## PtTiZr₄ [Amm2, orthorhombic]
PET-OMat-S (machine-learned potential) results
cell volume V: 245.6 Å³
number of atoms in the cell: 12

## MoNbSe₄ [P6̄m2, hexagonal]
r2SCAN+rVV10 results
cell volume V (6 atoms): 128.7 Å³
volume per atom: 21.45 Å³